First-principles data

the lanthanum cerium iodide LaCe2I6 (P-1) was studied in r²SCAN+rVV10, where its magnetic moment at the La site equals -0.37 μ_B.
Within r2SCAN, the La-Zr-Co compound LaZr2Co9 (R-3m) is found to have a magnetic moment at the La site of -0.23 μ_B and a magnetic moment at the Zr site of -0.43 μ_B.
the potassium strontium molybdenum fluoride KSrMoF6 (P-31c) was studied in r²SCAN+U, where its magnetic moment at the Mo site equals 1.76 μ_B and its magnetic moment at the F site equals 0.03 μ_B.
Within r2SCAN, the La-Cr-Fe compound LaCrFe11 (Imm2) is found to have a magnetic moment at the La site of -0.34 μ_B and a magnetic moment at the Cr site of -3.01 μ_B.
Zr2NiZn3 (P63/mmc) was studied in r2SCAN, where its magnetic moment at the Zr site equals 0.61 μ_B and its magnetic moment at the Ni site equals 0.05 μ_B.
Tl2Cr2TeS6 (C2/m) was studied in r2SCAN, where its magnetic moment at the Cr site equals 2.79 μ_B and its magnetic moment at the Te site equals 0.05 μ_B.
Co21Ge2B6 (Fm-3m) was studied in r2SCAN, where its magnetic moment at the Ge site equals -0.03 μ_B and its magnetic moment at the B site equals -0.09 μ_B.
Within r2SCAN, the Sr-La-Pd compound SrLa2Pd (Cmcm) is found to have a magnetic moment at the Sr site of 0.06 μ_B and a magnetic moment at the La site of 0.10 μ_B.
Within r2SCAN, CoNi2Pt (Pmm2) is found to have a magnetic moment at the Co site of 2.12 μ_B and a magnetic moment at the Pt site of 0.37 μ_B.
the yttrium iron phosphide YFe4P2 (P42/mnm) was studied in r2SCAN, where its magnetic moment at the Y site equals -0.13 μ_B and its magnetic moment at the Fe site equals 2.70 μ_B.
the silver manganese zirconium oxide Ag3Mn4ZrO12 (Im-3) was studied in r²SCAN+U, where its magnetic moment at the Ag site equals -0.38 μ_B, its magnetic moment at the Mn site equals 3.08 μ_B, its magnetic moment at the Zr site equals 0.04 μ_B and its magnetic moment at the O site equals -0.16 μ_B.
the iron vanadium telluride FeV2Te4 (C2/m) was studied in r2SCAN, where its magnetic moment at the Fe site equals 3.31 μ_B and its magnetic moment at the V site equals 2.15 μ_B.